Computed values

ThCr2Si2-type SrRh2As2 by r²SCAN → ρλ figure of merit along the worst transport axis 17.0 ×10⁻¹⁶ Ω m²